crystal & space group & theory & theoretical minimum direct band gap with spin-orbit coupling [eV] \\
\hline
BaPdTe & No. 109 & r2SCAN+rVV10 & 0.59 \\